DFT results

With DD-r2SCANH with spin-orbit coupling, we obtain for Mg3 Mo1 O6 in #146 a calculated band gap E_g of 4.71 eV.
Calculations on AsOF in Cc (at 4 GPa) with rVV10 yield a calculated band gap E_g of 3.76 eV.
With LDA, we obtain for a 2D sheet of Mn2 S1 Se2 (bilayer, 180° twist, Se on top of S) a calculated band gap E_g of 0.00 eV.
With r2SCAN, we obtain for Mn4 Ta5 W1 in #123 (3 GPa) a calculated band gap E_g of 0.00 eV.
Calculations on As2 In4 N1 P1 in #160 (uniaxial [1-100] strain of +2%, laterally clamped) with HISS yield a calculated band gap E_g of 0.00 eV.
Calculations on Sc3Pt4In in Pmma with r2SCAN yield a calculated band gap E_g of 0.00 eV.
With vdW-DF-cx, we obtain for KSbTe2 in C2/c a calculated band gap E_g of 0.75 eV.
With rev-vdW-DF2, we obtain for cristobalite-type BPO4 in #82 a calculated band gap E_g of 7.28 eV.
With HSEsol+SOC, we obtain for Nb2Pd3 in Immm (-3% uniaxial strain along [010]) a calculated band gap E_g of 0.00 eV.
Calculations on the (010) surface of Hg2Zn3Se3Te2 in Cm (8.5 Å film) with HSE06 yield a calculated band gap E_g of 1.97 eV.
Calculations on Ag2 Ge1 Ni1 S4 in #1 with HSE06 yield a calculated band gap E_g of 1.68 eV.
With LDA, we obtain for Cr3 Mo1 Nb2 in #166 ((0001) in-plane biaxial strain of -1%) a calculated band gap E_g of 0.00 eV.
With HSE06, we obtain for Cr1 Fe3 Ir12 in #123 a calculated band gap E_g of 0.00 eV.
With PBEsol+DMFT, we obtain for Ga1 Ir2 Mn1 in #123 a calculated band gap E_g of 0.00 eV.
With r2SCAN, we obtain for Ni3 Sn2 Sr1 in #12 a calculated band gap E_g of 0.00 eV.
Calculations on Cl6 Fr2 Si1 in #225 with r2SCAN+rVV10 yield a calculated band gap E_g of 3.78 eV.